Within r²SCAN with HSE06's shift, amorphous Zr51Ti28La21 oxide (remark: a learned potential made the glass) is found to have a calculated optical gap E_opt from Tauc extrapolation of 4.413 eV and a n (λ = 633 nm) of 2.201.
glassy Al0.62Y0.15Zr0.13La0.1Ox was studied in r²SCAN with HSE06's shift (remark: a learned potential made the glass), where its calculated optical gap E_opt from Tauc extrapolation equals 5.889 eV and its n (λ = 633 nm) equals 1.820.
glassy Ge–As–Te–Se (11 at.% Ge, 11 at.% As, 16 at.% Te and 62 at.% Se) was studied in r²SCAN with HSE06's shift (remark: a learned potential made the glass; this method failed a lab check: Tauc gap, between like materials), where its calculated optical gap E_opt from Tauc extrapolation equals 1.364 eV.
glassy Si0.65Al0.35Ox was studied in r²SCAN with HSE06's shift (remark: a learned potential made the glass), where its calculated optical gap E_opt from Tauc extrapolation equals 6.469 eV and its n (λ = 633 nm) equals 1.509.
Within r²SCAN with HSE06's shift, glassy TaZrOx (Ta:Zr = 95:5) (remark: a learned potential made the glass) is found to have a calculated optical gap E_opt from Tauc extrapolation of 4.679 eV and a n (λ = 633 nm) of 2.125.
glassy Al-Hf-O-N (cation ratio Al:Hf = 51:49, N/(N+O) = 0.24) was studied in r²SCAN with HSE06's shift (remark: a learned potential made the glass), where its calculated optical gap E_opt from Tauc extrapolation equals 4.120 eV and its n (λ = 633 nm) equals 2.069.
Within r²SCAN with HSE06's shift, amorphous As28Se72 (remark: a learned potential made the glass; this method failed a lab check: Tauc gap, between like materials) is found to have a calculated optical gap E_opt from Tauc extrapolation of 1.51 eV.
Within r²SCAN with HSE06's shift, amorphous As26Si23Te51 (remark: a learned potential made the glass; this method failed a lab check: Tauc gap, between like materials) is found to have a calculated optical gap E_opt from Tauc extrapolation of 0.943 eV.
amorphous Ge33Ga17Se50 was studied in r²SCAN with HSE06's shift (remark: a learned potential made the glass; this method failed a lab check: Tauc gap, between like materials), where its calculated optical gap E_opt from Tauc extrapolation equals 0.950 eV.
Within r²SCAN with HSE06's shift, glassy Hf-Zr-O (cation ratio Hf:Zr = 64:36) (remark: a learned potential made the glass) is found to have a calculated optical gap E_opt from Tauc extrapolation of 5.230 eV and a n (λ = 633 nm) of 2.126.
glassy Ge–As–Sb–Se (9 at.% Ge, 24 at.% As, 21 at.% Sb and 46 at.% Se) was studied in r²SCAN with HSE06's shift (remark: a learned potential made the glass; this method failed a lab check: Tauc gap, between like materials), where its calculated optical gap E_opt from Tauc extrapolation equals 1.093 eV.
Within r²SCAN with HSE06's shift, glassy Ge–Sb–Te–Se (10 at.% Ge, 10 at.% Sb, 58 at.% Te and 22 at.% Se) (remark: a learned potential made the glass; this method failed a lab check: Tauc gap, between like materials) is found to have a calculated optical gap E_opt from Tauc extrapolation of 0.670 eV.
glassy indium-germanium-tellurium (20 at.% In, 30 at.% Ge and 50 at.% Te) was studied in r²SCAN with HSE06's shift (remark: a learned potential made the glass; this method failed a lab check: Tauc gap, between like materials), where its calculated optical gap E_opt from Tauc extrapolation equals 0.448 eV.
glassy Ta0.6Ba0.2La0.1Si0.1Ox was studied in r²SCAN with HSE06's shift (remark: a learned potential made the glass), where its calculated optical gap E_opt from Tauc extrapolation equals 4.93 eV and its n (λ = 633 nm) equals 1.980.
Within r²SCAN with HSE06's shift, glassy In–Se–S (8 at.% In, 80 at.% Se and 12 at.% S) (remark: a learned potential made the glass; this method failed a lab check: Tauc gap, between like materials) is found to have a calculated optical gap E_opt from Tauc extrapolation of 1.390 eV.
Within r²SCAN with HSE06's shift, glassy Al-Hf-O-N (cation ratio Al:Hf = 52:48, N/(N+O) = 0.44) (remark: a learned potential made the glass) is found to have a calculated optical gap E_opt from Tauc extrapolation of 3.634 eV and a n (λ = 633 nm) of 2.167.
Within r²SCAN with HSE06's shift, glassy Hf0.55Al0.25Si0.13Ti0.07Ox (remark: a learned potential made the glass) is found to have a calculated optical gap E_opt from Tauc extrapolation of 4.445 eV and a n (λ = 633 nm) of 1.949.
Within r²SCAN with HSE06's shift, glassy Ga–Sb–Te (13 at.% Ga, 47 at.% Sb and 40 at.% Te) (remark: a learned potential made the glass; this method failed a lab check: Tauc gap, between like materials) is found to have a calculated optical gap E_opt from Tauc extrapolation of 0.400 eV.
glassy Ge–Te–Se (35 at.% Ge, 31 at.% Te and 34 at.% Se) was studied in r²SCAN with HSE06's shift (remark: a learned potential made the glass; this method failed a lab check: Tauc gap, between like materials), where its calculated optical gap E_opt from Tauc extrapolation equals 0.745 eV.
glassy Al0.61Hf0.39Ox was studied in r²SCAN with HSE06's shift (remark: a learned potential made the glass), where its calculated optical gap E_opt from Tauc extrapolation equals 5.795 eV and its n (λ = 633 nm) equals 1.871.
Within r²SCAN with HSE06's shift, glassy Al0.65Hf0.35Ox (remark: a learned potential made the glass) is found to have a calculated optical gap E_opt from Tauc extrapolation of 5.788 eV and a n (λ = 633 nm) of 1.850.
glassy Al0.38Ge0.37Ti0.25Ox was studied in r²SCAN with HSE06's shift (remark: a learned potential made the glass), where its calculated optical gap E_opt from Tauc extrapolation equals 4.354 eV and its n (λ = 633 nm) equals 1.856.
glassy Ta0.61La0.25Si0.14Ox was studied in r²SCAN with HSE06's shift (remark: a learned potential made the glass), where its calculated optical gap E_opt from Tauc extrapolation equals 4.847 eV and its n (λ = 633 nm) equals 2.037.
Within r²SCAN with HSE06's shift, amorphous Hf54Si36Al10 oxide (remark: a learned potential made the glass) is found to have a calculated optical gap E_opt from Tauc extrapolation of 5.852 eV and a n (λ = 633 nm) of 1.833.
Within r²SCAN with HSE06's shift, glassy Si0.64Al0.31Mg0.05Ox (remark: a learned potential made the glass) is found to have a calculated optical gap E_opt from Tauc extrapolation of 6.450 eV and a n (λ = 633 nm) of 1.524.
Within r²SCAN with HSE06's shift, amorphous Sn75Mg16Zn9 oxide (remark: a learned potential made the glass) is found to have a calculated optical gap E_opt from Tauc extrapolation of 2.385 eV and a n (λ = 633 nm) of 2.027.
Within r²SCAN with HSE06's shift, amorphous Ge50As12S22Se16 (remark: a learned potential made the glass; this method failed a lab check: Tauc gap, between like materials) is found to have a calculated optical gap E_opt from Tauc extrapolation of 0.761 eV.
Within r²SCAN with HSE06's shift, glassy Ti0.52Nb0.48Ox (remark: a learned potential made the glass) is found to have a calculated optical gap E_opt from Tauc extrapolation of 4.014 eV and a n (λ = 633 nm) of 2.346.
glassy Ga–As–Se (5 at.% Ga, 24 at.% As and 71 at.% Se) was studied in r²SCAN with HSE06's shift (remark: a learned potential made the glass; this method failed a lab check: Tauc gap, between like materials), where its calculated optical gap E_opt from Tauc extrapolation equals 1.508 eV.
Within r²SCAN with HSE06's shift, glassy Si-Al-O-N (cation ratio Si:Al = 84:16, N/(N+O) = 0.62) (remark: a learned potential made the glass) is found to have a calculated optical gap E_opt from Tauc extrapolation of 5.117 eV and a n (λ = 633 nm) of 1.838.
Within r²SCAN with HSE06's shift, glassy Zn0.53Sn0.34W0.13Ox (remark: a learned potential made the glass) is found to have a calculated optical gap E_opt from Tauc extrapolation of 3.055 eV and a n (λ = 633 nm) of 2.045.
Within r²SCAN with HSE06's shift, glassy Hf0.35Zr0.24Lu0.22Al0.19Ox (remark: a learned potential made the glass) is found to have a calculated optical gap E_opt from Tauc extrapolation of 5.234 eV and a n (λ = 633 nm) of 2.039.